Sr2Rh3IrGa4 (space group P-4m2, #115) by r2SCAN => calculated energy gap including spin-orbit interaction 0.00 eV
Ti3PdAu (space group I4mm, #107) by r2SCAN => calculated energy gap including spin-orbit interaction 0.00 eV
La2AgSn2 (space group C2/m) by r2SCAN => calculated energy gap including spin-orbit interaction 0.00 eV
HgSn2As2 (space group R-3m, #166) by HSE06 => calculated energy gap including spin-orbit interaction 0.00 eV
UTeSe (space group Pnma, #62) by r²SCAN+rVV10 => calculated energy gap including spin-orbit interaction 0.00 eV
Er2Au2Sn (space group P4_2/mnm, #136) by r2SCAN (remark: 4f levels left out) => calculated energy gap including spin-orbit interaction 0.00 eV